Calculated properties

Calculations on SrZnIn in C2/m with r2SCAN meta-GGA yield an Im ε_inter at ħω = 0.5 eV of 27, an Im ε_inter at ħω = 0.75 eV of 32, an Im ε_inter at ħω = 1 eV of 29, an Im ε_inter at ħω = 1.25 eV of 22, an Im ε_inter at ħω = 1.5 eV of 25 and an Im ε_inter at ħω = 2 eV of 24.
With r2SCAN meta-GGA, we obtain for YMgAu in P-62m an Im ε_inter at ħω = 3 eV of 8.0 and an Im ε_inter at ħω = 5 eV of 6.8.
With r2SCAN meta-GGA, we obtain for ZrTi2S in Pnma an Im ε_inter at ħω = 3 eV of 17 and an Im ε_inter at ħω = 5 eV of 7.4.
Calculations on CaPd4P2 in P42/mnm with r2SCAN meta-GGA yield an Im ε_inter at ħω = 3 eV of 7.5 and an Im ε_inter at ħω = 5 eV of 5.7.
With r2SCAN meta-GGA, we obtain for LaCu2Al3 in Cmcm an Im ε_inter at ħω = 0.5 eV of 53, an Im ε_inter at ħω = 0.75 eV of 61, an Im ε_inter at ħω = 1 eV of 59, an Im ε_inter at ħω = 1.25 eV of 41, an Im ε_inter at ħω = 1.5 eV of 32 and an Im ε_inter at ħω = 2 eV of 24.
With r2SCAN meta-GGA, we obtain for Pd3Cu2Zn in P-3m1 an Im ε_inter at ħω = 0.5 eV of 17, an Im ε_inter at ħω = 0.75 eV of 20, an Im ε_inter at ħω = 1 eV of 30, an Im ε_inter at ħω = 1.25 eV of 32, an Im ε_inter at ħω = 1.5 eV of 28 and an Im ε_inter at ħω = 2 eV of 20.
Calculations on ScPd5Pt6 in Immm with r2SCAN meta-GGA yield an Im ε_inter at ħω = 3 eV of 13 and an Im ε_inter at ħω = 5 eV of 6.1.
With r2SCAN meta-GGA, we obtain for La3Pt4Si2 in C2/m an Im ε_inter at ħω = 3 eV of 11 and an Im ε_inter at ħω = 5 eV of 8.2.
Calculations on Sc6PdTe2 in P-62m with r2SCAN meta-GGA yield an Im ε_inter at ħω = 0.5 eV of 55, an Im ε_inter at ħω = 0.75 eV of 31, an Im ε_inter at ħω = 1 eV of 28, an Im ε_inter at ħω = 1.25 eV of 33, an Im ε_inter at ħω = 1.5 eV of 21 and an Im ε_inter at ħω = 2 eV of 14.
Calculations on CaCuAl in P-62m with r2SCAN meta-GGA yield an Im ε_inter at ħω = 0.5 eV of 76, an Im ε_inter at ħω = 0.75 eV of 57, an Im ε_inter at ħω = 1 eV of 25, an Im ε_inter at ħω = 1.25 eV of 17, an Im ε_inter at ħω = 1.5 eV of 13 and an Im ε_inter at ħω = 2 eV of 14.
Calculations on YAu3 in Pmmn with r2SCAN meta-GGA yield an Im ε_inter at ħω = 3 eV of 6.7 and an Im ε_inter at ħω = 5 eV of 7.5.
Calculations on CrMnRuSi in F-43m with r2SCAN meta-GGA yield an Im ε_inter at ħω = 0.5 eV of 31, an Im ε_inter at ħω = 0.75 eV of 5.7, an Im ε_inter at ħω = 1 eV of 5.4, an Im ε_inter at ħω = 1.25 eV of 16, an Im ε_inter at ħω = 1.5 eV of 17 and an Im ε_inter at ħω = 2 eV of 20.